DFT results

r2SCAN+rVV10 predicts that the 121Sb Mössbauer spectrum of Fr2SbCl5 [I4mm] has an antimony isomer shift referenced to InSb of -6.92 mm/s, a nuclear quadrupole coupling constant of antimony of 7.53 mm/s, an EFG tensor eigenvalue Vzz for Sb of -17.2 ×10²¹ V/m² and a Sb-site field-gradient asymmetry parameter of 0.00.
r2SCAN+rVV10 gives the 121Sb Mössbauer spectrum of AgSbTeSe [Cm] an antimony isomer shift referenced to InSb of -4.19 mm/s, a nuclear quadrupole coupling constant of antimony of 5.77 mm/s and an EFG tensor eigenvalue Vzz for Sb of -13.2 ×10²¹ V/m².
r2SCAN meta-GGA predicts that the 121Sb Mössbauer spectrum of palladium tin antimonide (Pd14SnSb) [P4/mmm] has an antimony isomer shift referenced to InSb of 1.67 mm/s, a nuclear quadrupole coupling constant of antimony of 2.07 mm/s, an EFG tensor eigenvalue Vzz for Sb of -4.72 ×10²¹ V/m² and a Sb-site field-gradient asymmetry parameter of 0.00.
r2SCAN meta-GGA gives the 121Sb Mössbauer spectrum of platinum tin antimonide (Pt7SnSb2) [I4/mmm] an antimony isomer shift referenced to InSb of 2.62 mm/s, a nuclear quadrupole coupling constant of antimony of 1.99 mm/s, an EFG tensor eigenvalue Vzz for Sb of -4.53 ×10²¹ V/m² and a Sb-site field-gradient asymmetry parameter of 0.00.
r2SCAN+rVV10 gives the 121Sb Mössbauer spectrum of radium magnesium antimonide (Ra2MgSb2) [Ibam] an antimony isomer shift referenced to InSb of 1.22 mm/s, a nuclear quadrupole coupling constant of antimony of 2.01 mm/s, an EFG tensor eigenvalue Vzz for Sb of -4.58 ×10²¹ V/m² and a Sb-site field-gradient asymmetry parameter of 0.81.
r2SCAN meta-GGA gives the 121Sb Mössbauer spectrum of BaSbO(BO3) [Pnma] an antimony isomer shift referenced to InSb of -3.03 mm/s, a nuclear quadrupole coupling constant of antimony of 21.44 mm/s, an EFG tensor eigenvalue Vzz for Sb of -48.9 ×10²¹ V/m² and a Sb-site field-gradient asymmetry parameter of 0.35.
r2SCAN+rVV10 predicts that the 121Sb Mössbauer spectrum of NaSbF4 (sodium tetrafluoroantimonate) [P2_1/c] has an antimony isomer shift referenced to InSb of -5.69 mm/s, a nuclear quadrupole coupling constant of antimony of 14.57 mm/s, an EFG tensor eigenvalue Vzz for Sb of -33.2 ×10²¹ V/m² and a Sb-site field-gradient asymmetry parameter of 0.33.
r2SCAN meta-GGA gives the 121Sb Mössbauer spectrum of KSb(PO4)2 [R-3] an antimony isomer shift referenced to InSb of 9.32 mm/s, a nuclear quadrupole coupling constant of antimony of 0.45 mm/s, an EFG tensor eigenvalue Vzz for Sb of -1.02 ×10²¹ V/m² and a Sb-site field-gradient asymmetry parameter of 0.00.
r2SCAN meta-GGA predicts that the 121Sb Mössbauer spectrum of CoSbS (cobalt antimony sulfide) [P2_13] has an antimony isomer shift referenced to InSb of -0.96 mm/s, a nuclear quadrupole coupling constant of antimony of -18.10 mm/s, an EFG tensor eigenvalue Vzz for Sb of 41.3 ×10²¹ V/m² and a Sb-site field-gradient asymmetry parameter of 0.00.
r2SCAN meta-GGA gives the 121Sb Mössbauer spectrum of Ti6CuSb2 [P-62m] an antimony isomer shift referenced to InSb of 2.13 mm/s, a nuclear quadrupole coupling constant of antimony of -2.77 mm/s, an EFG tensor eigenvalue Vzz for Sb of 6.32 ×10²¹ V/m² and a Sb-site field-gradient asymmetry parameter of 0.00.
r2SCAN+rVV10 gives the 121Sb Mössbauer spectrum of BeSiSb2 [I-42d] an antimony isomer shift referenced to InSb of 0.90 mm/s, a nuclear quadrupole coupling constant of antimony of 12.74 mm/s, an EFG tensor eigenvalue Vzz for Sb of -29.1 ×10²¹ V/m² and a Sb-site field-gradient asymmetry parameter of 0.67.
r2SCAN+rVV10 predicts that the 121Sb Mössbauer spectrum of CuAu-ordered Ga2SbAs [P-4m2] has an antimony isomer shift referenced to InSb of 0.97 mm/s, a nuclear quadrupole coupling constant of antimony of -1.34 mm/s, an EFG tensor eigenvalue Vzz for Sb of 3.07 ×10²¹ V/m² and a Sb-site field-gradient asymmetry parameter of 0.00.
r2SCAN+rVV10 gives the 121Sb Mössbauer spectrum of RbLi2SbI6 [R-3] an antimony isomer shift referenced to InSb of -8.63 mm/s, a nuclear quadrupole coupling constant of antimony of 0.20 mm/s, an EFG tensor eigenvalue Vzz for Sb of -0.46 ×10²¹ V/m² and a Sb-site field-gradient asymmetry parameter of 0.00.
r2SCAN+rVV10 gives the 121Sb Mössbauer spectrum of Ag4Sb3Se8 [R-3m] an antimony isomer shift referenced to InSb of -5.65 mm/s, a nuclear quadrupole coupling constant of antimony of -1.52 mm/s, an EFG tensor eigenvalue Vzz for Sb of 3.47 ×10²¹ V/m² and a Sb-site field-gradient asymmetry parameter of 0.07.
r2SCAN meta-GGA gives the 121Sb Mössbauer spectrum of gold indium antimonide (Au4In3Sb) [Pmm2] an antimony isomer shift referenced to InSb of -2.53 mm/s, a nuclear quadrupole coupling constant of antimony of 2.16 mm/s, an EFG tensor eigenvalue Vzz for Sb of -4.94 ×10²¹ V/m² and a Sb-site field-gradient asymmetry parameter of 0.69.
r2SCAN meta-GGA predicts that the 121Sb Mössbauer spectrum of ullmannite-type PdSbSe has an antimony isomer shift referenced to InSb of -2.47 mm/s, a nuclear quadrupole coupling constant of antimony of -10.61 mm/s, an EFG tensor eigenvalue Vzz for Sb of 24.2 ×10²¹ V/m² and a Sb-site field-gradient asymmetry parameter of 0.00.
r2SCAN meta-GGA predicts that the 121Sb Mössbauer spectrum of La2Rh4Bi3Sb [P-4m2] has an antimony isomer shift referenced to InSb of 1.16 mm/s, a nuclear quadrupole coupling constant of antimony of 5.03 mm/s, an EFG tensor eigenvalue Vzz for Sb of -11.5 ×10²¹ V/m² and a Sb-site field-gradient asymmetry parameter of 0.00.
r2SCAN+rVV10 predicts that the 121Sb Mössbauer spectrum of barium gallium antimonide (Ba4GaSb4) [P4_2/nmc] has an antimony isomer shift referenced to InSb of 0.53 mm/s, a nuclear quadrupole coupling constant of antimony of -10.19 mm/s, an EFG tensor eigenvalue Vzz for Sb of 23.2 ×10²¹ V/m² and a Sb-site field-gradient asymmetry parameter of 0.21.
r2SCAN meta-GGA predicts that the 121Sb Mössbauer spectrum of silver bismuth antimonide (Ag4BiSb) [F-43m] has an antimony isomer shift referenced to InSb of -4.53 mm/s and a nuclear quadrupole coupling constant of antimony of 0.00 mm/s.
r2SCAN meta-GGA predicts that the 121Sb Mössbauer spectrum of KSb4F13 [I-4] has an antimony isomer shift referenced to InSb of -6.87 mm/s, a nuclear quadrupole coupling constant of antimony of 16.05 mm/s, an EFG tensor eigenvalue Vzz for Sb of -36.6 ×10²¹ V/m² and a Sb-site field-gradient asymmetry parameter of 0.11.
r2SCAN meta-GGA gives the 121Sb Mössbauer spectrum of Sc6Si2SbSe3 [C2/m] an antimony isomer shift referenced to InSb of 1.37 mm/s, a nuclear quadrupole coupling constant of antimony of 0.49 mm/s, an EFG tensor eigenvalue Vzz for Sb of -1.13 ×10²¹ V/m² and a Sb-site field-gradient asymmetry parameter of 0.32.
r2SCAN meta-GGA gives the 121Sb Mössbauer spectrum of Bi3Mg2Sb3O14 [R-3m] an antimony isomer shift referenced to InSb of 8.19 mm/s, a nuclear quadrupole coupling constant of antimony of 5.95 mm/s, an EFG tensor eigenvalue Vzz for Sb of -13.6 ×10²¹ V/m² and a Sb-site field-gradient asymmetry parameter of 0.17.
r2SCAN meta-GGA gives the 121Sb Mössbauer spectrum of rhodium bismuth antimonide (RhBiSb) [P2_1/c] an antimony isomer shift referenced to InSb of -0.48 mm/s, a nuclear quadrupole coupling constant of antimony of 8.68 mm/s, an EFG tensor eigenvalue Vzz for Sb of -19.8 ×10²¹ V/m² and a Sb-site field-gradient asymmetry parameter of 0.36.
r2SCAN meta-GGA gives the 121Sb Mössbauer spectrum of palladium tin antimonide (Pd2SnSb) [P-6m2] an antimony isomer shift referenced to InSb of -0.17 mm/s, a nuclear quadrupole coupling constant of antimony of -0.59 mm/s, an EFG tensor eigenvalue Vzz for Sb of 1.34 ×10²¹ V/m² and a Sb-site field-gradient asymmetry parameter of 0.00.